Simulation summary

formula, functional, closest atomic contact across the interface [Å], interface dipole [eV]
Pnnm NiSb2(110) on R-3 SbI3(01-12), r2SCAN+rVV10, 2.55, -0.226